Computed values

Task: estimate the r²SCAN+rVV10 result for C<sub>10</sub>H<sub>14</sub>B<sub>2</sub>Cl<sub>4</sub>N<sub>2</sub>O<sub>4</sub>Pt in P-1, No. 2.
Answer: 24 component of the elastic stiffness tensor in Voigt notation -2.5 GPa, 25 component of the elastic stiffness tensor in Voigt notation -6.3 GPa, 26 component of the elastic stiffness tensor in Voigt notation 2.8 GPa, 34 component of the elastic stiffness tensor in Voigt notation -9.9 GPa, 35 component of the elastic stiffness tensor in Voigt notation -8.2 GPa and 36 component of the elastic stiffness tensor in Voigt notation 7.1 GPa

Q: What does r2SCAN give for Y<sub>6</sub>BiO<sub>12</sub> in R-3, No. 148?
A: The 15 component of the elastic stiffness tensor in Voigt notation is 1.8 GPa.

Q: What does r²SCAN+U give for PbNi(SeO<sub>3</sub>)<sub>2</sub> in Cmc2<sub>1</sub>, No. 36?
A: The 11 component of the elastic stiffness tensor in Voigt notation is 160 GPa, the 12 component of the elastic stiffness tensor in Voigt notation is 53.9 GPa, the 13 component of the elastic stiffness tensor in Voigt notation is 44.6 GPa, the 22 component of the elastic stiffness tensor in Voigt notation is 127 GPa, the 23 component of the elastic stiffness tensor in Voigt notation is 41.0 GPa and the 33 component of the elastic stiffness tensor in Voigt notation is 78.1 GPa.

Q: What does r²SCAN+rVV10 and HSE06 give for K<sub>6</sub>MnS<sub>4</sub> in P6<sub>3</sub>mc, No. 186?
A: The 11 component of the elastic stiffness tensor in Voigt notation is 45.9 GPa, the 12 component of the elastic stiffness tensor in Voigt notation is 19.9 GPa, the 13 component of the elastic stiffness tensor in Voigt notation is 18.0 GPa, the 33 component of the elastic stiffness tensor in Voigt notation is 34.1 GPa and the 44 component of the elastic stiffness tensor in Voigt notation is 13.5 GPa.

Task: estimate the r2SCAN result for CaRuO3 in Pnma.
Answer: 44 component of the elastic stiffness tensor in Voigt notation 64.9 GPa, 55 component of the elastic stiffness tensor in Voigt notation 110 GPa and 66 component of the elastic stiffness tensor in Voigt notation 87.3 GPa

Q: What does r2SCAN give for Sc<sub>7</sub>Ir<sub>2</sub>Te<sub>2</sub> in Imm2, No. 44?
A: The 44 component of the elastic stiffness tensor in Voigt notation is 27.7 GPa, the 55 component of the elastic stiffness tensor in Voigt notation is 44.5 GPa and the 66 component of the elastic stiffness tensor in Voigt notation is 54.2 GPa.

Q: What does r2SCAN give for Sr<sub>6</sub>RhAg<sub>2</sub> in P2<sub>1</sub>/c, No. 14?
A: The 11 component of the elastic stiffness tensor in Voigt notation is 27.7 GPa, the 12 component of the elastic stiffness tensor in Voigt notation is 15.4 GPa, the 13 component of the elastic stiffness tensor in Voigt notation is 12.5 GPa, the 22 component of the elastic stiffness tensor in Voigt notation is 35.4 GPa, the 23 component of the elastic stiffness tensor in Voigt notation is 16.2 GPa and the 33 component of the elastic stiffness tensor in Voigt notation is 27.3 GPa.

Task: estimate the r²SCAN+rVV10 result for ZnInAsSe in R3m, No. 160.
Answer: 11 component of the elastic stiffness tensor in Voigt notation 104 GPa, 12 component of the elastic stiffness tensor in Voigt notation 42.4 GPa, 13 component of the elastic stiffness tensor in Voigt notation 36.6 GPa, 33 component of the elastic stiffness tensor in Voigt notation 113 GPa, 44 component of the elastic stiffness tensor in Voigt notation 23.8 GPa and 14 component of the elastic stiffness tensor in Voigt notation -9.4 GPa